r²SCAN predicts that VRu2Si [Fm-3m] (remark: not the ground state) has a net moment per formula unit of 1.0 μB.

r²SCAN+D4 predicts that Hf4Te23 [C2/m] has a total spin moment of 0.00 μB per formula unit.

r²SCAN+rVV10 gives K3Al5Te8 [C2] a net moment of 0.00 μB/formula unit.

r²SCAN+rVV10 predicts that Sr23MoSi7PO8 [Pm] has a total magnetic moment per formula unit of 0.00 μB.

r²SCAN+rVV10 gives Co7O10 [C2/m] a total spin moment per formula unit of 7.00 μB.

r²SCAN+U predicts that Ca3Mo2O7 [Cc] has a net magnetic moment per formula unit of 0.00 μB.

r²SCAN+D3(BJ) predicts that KLiRhF6 [P312] has a total magnetic moment of 1.00 μB per formula unit.

r²SCAN predicts that Fe5B12N12S5 [C2/m] has a magnetic moment of 0.00 μB per formula unit.